HgKRb3Cs (P2_1/m) by DFT (r2SCAN) => energy above hull 26 meV/atom, cohesive energy 0.77 eV/atom, states at Fermi level 0.60 per eV per atom, unenhanced Sommerfeld coefficient 8.52 mJ/(mol K²), density 2.31 g/cm³, formation energy with spin-orbit coupling -0.074 eV/atom
Pt3Ni4V (I4/mmm) by DFT (r2SCAN) => energy above hull 72 meV/atom, cohesive energy 5.26 eV/atom, states at Fermi level 0.78 per eV per atom, unenhanced Sommerfeld coefficient 14.72 mJ/(mol K²), density 14.31 g/cm³, formation energy with spin-orbit coupling -0.219 eV/atom
Zr5Si2As (I4/mcm) by DFT (r2SCAN) => energy above hull 21 meV/atom, cohesive energy 6.04 eV/atom, states at Fermi level 0.80 per eV per atom, unenhanced Sommerfeld coefficient 15.12 mJ/(mol K²), density 6.37 g/cm³
InSc3S (Pm-3m) by DFT (r2SCAN) => energy above hull 112 meV/atom, cohesive energy 4.51 eV/atom, states at Fermi level 0.49 per eV per atom, unenhanced Sommerfeld coefficient 5.75 mJ/(mol K²), density 4.22 g/cm³
EuAl3CmO7 (Cmm2) by DFT (r2SCAN) => energy above hull 2 meV/atom, cohesive energy 6.41 eV/atom, states at Fermi level 0.05 per eV per atom, unenhanced Sommerfeld coefficient 0.14 ×10⁻⁴ k_B/K per atom, density 6.20 g/cm³, net moment 0.00 μB per formula unit
GaIn2N3 (P-3m1) by DFT (PBEsol) => lowest optical phonon at the zone centre (negative if imaginary) 105.5 cm⁻¹, mean linear thermal expansion coefficient at 300 K 14.23 10⁻⁶/K, thermal expansion coefficient across the c axis at 300 K 15.07 10⁻⁶/K, thermal expansion coefficient along the c axis at 300 K 12.56 10⁻⁶/K, mean Grüneisen parameter at 300 K 2.690, heat capacity at constant pressure at 300 K 130.62 J/(mol K)
Pd7Pt5 (Cm) by DFT (r2SCAN) => energy above hull 15 meV/atom, cohesive energy 4.78 eV/atom, states at Fermi level 1.48 per eV per atom, unenhanced Sommerfeld coefficient 41.9 mJ/(mol K²), density 15.8 g/cm³, formation energy with spin-orbit coupling -0.028 eV/atom
ZrCaSb (P4/nmm) by r2SCAN+rVV10 => energy above hull 21 meV/atom, cohesive energy 4.59 eV/atom, states at Fermi level 0.27 per eV per atom, unenhanced Sommerfeld coefficient 1.89 mJ/(mol K²), density 5.29 g/cm³, formation energy with spin-orbit coupling -0.926 eV/atom
cubic MnRb2F6 by r2SCAN+U => vibrational entropy (50 K) 42.3 J/(mol K), vibrational entropy (100 K) 103.5 J/(mol K), vibrational entropy (200 K) 199.8 J/(mol K), vibrational entropy (298 K) 270.0 J/(mol K), vibrational entropy (600 K) 412.2 J/(mol K), vibrational entropy (1000 K) 523.8 J/(mol K)
GaNb6Ge (Pm-3) by PBEsol+DMFT => electronic heat capacity coefficient γ 30.936 mJ/(mol K²)
MnPd4Al (C2/m) by DFT (r2SCAN) => energy above hull 31 meV/atom, cohesive energy 4.48 eV/atom, states at Fermi level 0.31 per eV per atom, unenhanced Sommerfeld coefficient 4.38 mJ/(mol K²), density 9.62 g/cm³
Co3Rh (Imm2) by PBEsol+DMFT => electronic heat capacity coefficient γ 48.24 mJ/(mol K²)
BaNiGa2 (R-3m), on the lattice of BaIrGa2 by PBEsol+DMFT => electronic heat capacity coefficient γ 7.756 mJ/(mol K²)
Ba4SiP4 (P-43n) by r2SCAN+rVV10 => vibrational entropy (50 K) 49.5 J/(mol K), vibrational entropy (100 K) 129.6 J/(mol K), vibrational entropy (200 K) 249.3 J/(mol K), vibrational entropy (298 K) 330.3 J/(mol K), vibrational entropy (600 K) 480.6 J/(mol K), vibrational entropy (1000 K) 594.0 J/(mol K)
Ti3V2Ga3 (Immm) by DFT (r2SCAN) => energy above hull 62 meV/atom, cohesive energy 4.38 eV/atom, states at Fermi level 0.51 per eV per atom, unenhanced Sommerfeld coefficient 9.60 mJ/(mol K²), density 6.20 g/cm³
InBi3Ag3S8 (R-3m) by DFT (r2SCAN) => energy above hull 33 meV/atom, cohesive energy 3.13 eV/atom, states at Fermi level 0.28 per eV per atom, unenhanced Sommerfeld coefficient 9.9 mJ/(mol K²), density 6.45 g/cm³, formation energy with spin-orbit coupling -0.303 eV/atom
ZnAu4 (I4/m) by DFT (r2SCAN) => energy above hull 25 meV/atom, cohesive energy 3.13 eV/atom, states at Fermi level 0.27 per eV per atom, unenhanced Sommerfeld coefficient 3.25 mJ/(mol K²), density 16.8 g/cm³, formation energy with spin-orbit coupling -0.099 eV/atom
Mg5Ga (Cmmm) by DFT (r2SCAN) => energy above hull 41 meV/atom, cohesive energy 1.94 eV/atom, states at Fermi level 0.38 per eV per atom, unenhanced Sommerfeld coefficient 5.46 mJ/(mol K²), density 2.53 g/cm³
PdSeO4 (C2/c) by DFT (PBEsol) => lowest optical phonon at the zone centre (negative if imaginary) 94.94 cm⁻¹, mean linear thermal expansion coefficient at 300 K 1.960 10⁻⁶/K, mean Grüneisen parameter at 300 K 0.053, heat capacity at constant pressure at 300 K 111.72 J/(mol K), entropy at 298.15 K 128.10 J/(mol K)
NbMg2As3 (Cmc2_1) by PBEsol+DMFT => electronic heat capacity coefficient γ 5.244 mJ/(mol K²)
TiW2 (Cmme) by PBEsol+DMFT => electronic heat capacity coefficient γ 7.986 mJ/(mol K²)
Pt5Sb2 (C2/c) by DFT (r2SCAN) => energy above hull 11 meV/atom, cohesive energy 5.08 eV/atom, states at Fermi level 0.46 per eV per atom, unenhanced Sommerfeld coefficient 7.63 mJ/(mol K²), density 15.58 g/cm³, formation energy with spin-orbit coupling -0.251 eV/atom
Al3V4Ta (Pmmm) by DFT (r2SCAN) => cohesive energy 4.89 eV/atom, states at Fermi level 0.52 per eV per atom, unenhanced Sommerfeld coefficient 9.84 mJ/(mol K²), density 6.47 g/cm³, formation energy with spin-orbit coupling -0.217 eV/atom
Ru2NbZr3 (P4/mmm) by DFT (r2SCAN) => energy above hull 48 meV/atom, cohesive energy 6.45 eV/atom, states at Fermi level 0.64 per eV per atom, unenhanced Sommerfeld coefficient 9.06 mJ/(mol K²), density 8.59 g/cm³